At the r²SCAN+U level, ScWO4 (Pnc2) shows a volume of the unit cell (Z = 2) of 137.9 Å³.
According to r2SCAN, FeCoPt2 (P4/mmm) has a unit cell volume (4 atoms) of 54.52 Å³.